{"formula": "Bi1 In2 S6 Sb1", "sg": "Pmn2_1, orthorhombic", "case": "+1.5% biaxial strain in the (100) plane, other dimensions held", "xc": "HSE", "lowest zone-center optical phonon frequency (negative if imaginary) [cm-1]": 18.31}
{"formula": "ZrTi2Fe9", "sg": "R-3m", "xc": "r²SCAN", "elastic shear modulus [GPa]": 92, "E [GPa]": 230}
{"formula": "marinite Li2Mn(SO4)2", "xc": "r2SCAN+U", "S–O nearest-neighbor distance [angstrom]": 1.47, "Li–O nearest-neighbor distance [angstrom]": 1.92, "Mn–O nearest-neighbor distance [angstrom]": 2.13}
{"formula": "Ag4 Al3 Zn2", "sg": "C2/m, monoclinic", "xc": "r²SCAN", "remark": "metallic, and in good metals electrons carry most of the heat", "bulk-to-shear modulus ratio": 2.90, "longitudinal wave velocity [km s⁻¹]": 4.44, "transverse speed of sound [km s⁻¹]": 2.16, "v_m [km s⁻¹]": 2.42, "θ_D [K]": 285, "κ_ph,min [W m⁻¹ K⁻¹]": 0.76}
{"formula": "melt-quenched amorphous S62Ge31Si7", "xc": "r2SCAN+D3", "remark": "a learned potential made the glass", "theoretical band gap excluding tail states [eV]": 2.234}
{"formula": "F8 Li2 Np1 Pu1", "sg": "I-4, tetragonal", "xc": "r2SCAN+U", "Li–F nearest-neighbor distance [angstrom]": 1.90, "Pu–F nearest-neighbor distance [angstrom]": 2.37, "Np–F nearest-neighbor distance [angstrom]": 2.39}
{"formula": "Ir1 Ti2", "sg": "Cmcm, orthorhombic", "xc": "r²SCAN", "V/N [Å3/atom]": 15.2}
{"formula": "Ga5 Mg2", "sg": "I4/mmm, tetragonal", "case": "neutral Mg monovacancy, 28-atom cell", "xc": "r2SCAN+SOC", "D(E) averaged from about 0.4 eV below to about 0.4 eV above E_F [states/eV per atom]": 0.285}